Calculated properties

With r²SCAN, we obtain for Zr9Sn2C6Sb2 (P2/m) a cell volume V of 641.4 Å³ and a number of atoms in the cell of 38.
With SevenNet-0 (machine-learned potential), we obtain for Ru9Pt (P-6m2, No. 187) a cell volume V (Z = 1) of 142.4 Å³ and a volume per atom of 14.24 Å³.